Q: What does r2SCAN+U give for TaTiO4 [Cmm2]?
A: The formation energy per atom is -3.23 eV/atom.

Task: estimate the r²SCAN result for RhPd3Na4O8 [C2/m].
Answer: Rh local moment 0.47 μ_B

Task: estimate the HSE result for Zr2CN4 [P-3m1].
Answer: computed lowest direct bandgap 3.34 eV, ρ 4.77 g cm⁻³ and ΔE vs. competing phases -42 meV atom⁻¹

Task: estimate the r²SCAN result for Zn3RhBa2Ge4 [P-4m2].
Answer: 400–700 nm absorption cross section per volume of a sphere in water in the small-particle limit 20 μm²/μm³ and 700–1350 nm absorption cross section per volume of a sphere in water in the small-particle limit 6.0 μm²/μm³

Task: estimate the r²SCAN result for Pd5TbGe [P4/mmm].
Answer: bulk modulus K 148 GPa

Q: What does r²SCAN give for Nb7Ni6 [R-3m]?
A: The elastic shear modulus is 93.0 GPa, the Young's modulus E is 243 GPa, the Poisson's coefficient ν is 0.31, the ρ is 8.95 g cm⁻³, the bulk modulus is 208 GPa and the universal anisotropy index (5G_V/GR + KV/KR − 6) is 0.10.

Q: What does HISS+SOC give for ScAsS4 [I-4] (remark: doubtful: the cell is unstable against strain in DFT)?
A: The elastic stiffness c11 is 23.62 GPa, the elastic stiffness c12 is 9.31 GPa, the elastic stiffness c13 is 9.85 GPa, the elastic stiffness c33 is 12.85 GPa and the elastic stiffness c44 is 8.59 GPa.

Task: estimate the r²SCAN result for Ir3Rh3V2 [Pm].
Answer: ε2 at 3 eV excluding the intraband (Drude) term 32 and ε2 at 5 eV excluding the intraband (Drude) term 8.8

Q: What does r²SCAN give for Zn3Ca2Sr2Si5 [P-6m2]?
A: The occupation n_3d per Zn atom is 10, the mean energy of the filled zinc 3d states measured from the Fermi level is -7.68 eV, the occupation n_3p per Si atom is 3.9 and the mean energy of the filled silicon 3p states measured from the Fermi level is -2.60 eV.

Task: estimate the HSE06+D3(BJ) result for P4O2S2TeSe [Cm].
Answer: lowest zone-center optical phonon frequency (negative if imaginary) -435.8 cm^-1

Task: estimate the r²SCAN result for Zn11Y [I41/amd].
Answer: formation energy per atom -0.23 eV/atom

Task: estimate the r²SCAN result for Al4CuBa2Si3 [P-4m2].
Answer: avg. Bader charge (Ba) 1.16 e, avg. Bader charge (Cu) -1.13 e, avg. Bader charge (Al) 1.29 e and avg. Bader charge (Si) -2.13 e

Q: What does r²SCAN give for Au5Sc [P4/mmm]?
A: The ρ is 15.71 g cm⁻³, the avg. NN distance rNN is 2.841 Å, the unit-cell parameter a is 3.567 Å, the cell parameter along the c axis is 8.553 Å and the mean Sc-site bond distance (CN = 10) is 2.887 Å.

Task: estimate the HSE result for a vacancy on the Se sublattice (VSe) in ordered CdSe0.75S0.25 [Pmn21] (2a position with (x, y, z) = (0, 0.16, 0.62)) (remark: further charges may be stable).
Answer: transition level ε(+2/0) measured from the VBM 1.21 eV and transition level ε(+2/0) measured down from the CBM 0.51 eV

Q: What does LDA give for a neutral Co antisite on the Ni site (CoNi) in Co2NiTe4 [I41/amd] (28-atom simulation cell)?
A: The D(E) averaged from about 0.4 eV below to about 0.4 eV above EF is 0.574 states/eV per atom.

Q: What does HSE give for ScCu6O8I [Fm-3m]?
A: The largest unsigned sphere-projected magnetic moment among copper sites is 0.58 μ_B.

Task: estimate the HSE result for SrAg3Cs4F12 [Im-3m].
Answer: largest unsigned sphere-projected magnetic moment among silver sites 0.62 μ_B and largest unsigned sphere-projected magnetic moment among fluorine sites 0.10 μ_B

Task: estimate the r²SCAN result for Ta2CuTe4 [C2/m].
Answer: average volume per atom 23.9 Å³/atom

Task: estimate the GGA-PBEsol result for GaAuLaBa [F-43m].
Answer: elastic stiffness c44 21.34 GPa, polycrystalline Poisson's ratio ν (Hill average) 0.337, polycrystalline longitudinal sound velocity 2.998 km s⁻¹, polycrystalline transverse sound velocity 1.485 km s⁻¹ and Debye temperature from elastic wave velocities 163.3 K

Task: estimate the r2SCAN+rVV10 shifted to the HSE06 gap result for GaAgGeSe4 [I-4].
Answer: long-wavelength index of refraction 2.74, high-frequency dielectric constant ε∞ 7.53, refractive index n (λ = 589 nm) 3.10, zero-frequency electronic birefringence Δn(0) 0.024, refractive-index anisotropy at 589 nm 0.049 and absorption threshold for vertical transitions at α = 1 μm⁻¹ 2.25 eV

Q: What does PBEsol+DMFT at 600 K with a fixed double counting give for Pd5V [P4/nmm] (double counting: fixed, bands: pbesol, kelvin: 600)?
A: The smaller of the magnetic-ion shares of the valence and conduction band edge states in DMFT, taken as 0 when no gap exists or a wide band sets it is 0.00 %.

Q: What does r²SCAN give for TlLa3 [Pm-3m]?
A: The Curie temperature is 107 K, the MFA critical temperature Tc is 148 K, the Curie–Weiss temperature is 148 K and the total magnon bandwidth W_mag is 395 meV.

Task: estimate the r2SCAN+U result for CoCu2DyRa2O7 [Pmmm].
Answer: nearest-neighbour Co–O distance 1.80 Å, nearest-neighbour Cu–O distance 1.94 Å, nearest-neighbour Dy–O distance 2.40 Å and nearest-neighbour Ra–O distance 2.78 Å

Q: What does r2SCAN+rVV10 give for C7H13Cl3HgN2 [Cc]?
A: The Pugh ratio (K/G) is 2.41, the longitudinal sound velocity is 2.68 km s⁻¹, the transverse acoustic velocity is 1.38 km s⁻¹, the mean acoustic wave velocity is 1.55 km s⁻¹, the Debye temperature TD is 204 K and the minimum lattice thermal conductivity κ_min is 0.59 W/mK.